First-principles data

ZnCdGe2P2As2 [#5]
functional: r²SCAN
CBM effective mass: 0.07 m_e

orthorhombic SnSe [#62]
functional: r2SCAN+rVV10
CBM effective mass: 0.23 m_e

Cs11RbO3 [#31]
functional: r2SCAN+rVV10
cell volume per atom: 69.2 Å³/atom

La4In3 [#148]
functional: r²SCAN
shear modulus: 17.6 GPa
Young's modulus of elasticity: 46.2 GPa
Poisson's ratio σ: 0.31
mass per unit volume: 6.79 g cm⁻³
B: 41.5 GPa
universal anisotropy: 1.1

V14WRu [#65]
functional: r²SCAN
magnetization M: 0.00 μB/atom

Li3(N2H4)(BH4)3 [#4]
functional: r²SCAN
electron effective mass along a direction 17° from the reciprocal axis c*: 0.85 m_e
electron effective mass me* along the b direction: 1.1 m_e
me* at 17° from a: 1.2 m_e

YZr6Sn4 [R-3m]
functional: r²SCAN
Y 4d orbital occupancy per atom: 2.1
DOS-weighted average of E − EF over occupied Y 4d states: -1.61 eV
Zr 4d orbital occupancy per atom: 3.1
DOS-weighted average of E − EF over occupied Zr 4d states: -1.47 eV
Sn 5s orbital occupancy per atom: 1.3
DOS-weighted average of E − EF over occupied Sn 5s states: -7.65 eV

Na3FeO3 [#9]
functional: r2SCAN+U
magnetization M: 0.00 μB/atom

Cs3Sm3NpS8 [#166]
functional: r2SCAN+rVV10
shortest Np–S distance: 2.72 Å
shortest Sm–S distance: 2.80 Å
shortest Cs–S distance: 3.49 Å

beta-Ga2O3 [C2/m], Li on Ga's site next to Zn on Ga's site
functional: r²SCAN
transition level ε(0/−) measured from the VBM: 0.56 eV
transition level ε(−/2−) measured from the VBM: 1.05 eV
transition level ε(2−/3−) measured from the VBM: 1.54 eV

TiAl3/Cd2SeTe (001)
functional: r2SCAN with HSE06 band edges
remark: this method failed its lab check
Ec − EF at the interface: -0.26 eV
EF − Ev at the interface: 1.36 eV

Nb3SBr7 [#156], sheet, 1-layer-thick film
functional: HSE06+D3(BJ)
remark: doubtful
surface ionization potential (IP): 6.55 eV

Li5Ag [P-62m]
functional: TPSS
enthalpy of formation: -0.07 eV atom⁻¹

CaLaCrTaO6 [#7]
functional: r2SCAN+U
E above hull: 70 meV per atom
mass per unit volume: 6.56 g cm⁻³
formation energy with SOC: -3.207 eV atom⁻¹

CdGa18P18S [P1]
functional: r2SCANh
remark: without LO-TO splitting
top zone-centre optical mode: 404 cm-1

ZrAl2Ge [I4/mmm]
functional: r²SCAN
C11: 205 GPa
C12: 112 GPa
C13: 49.9 GPa
C33: 200 GPa
C44: 60.6 GPa
C66: 128 GPa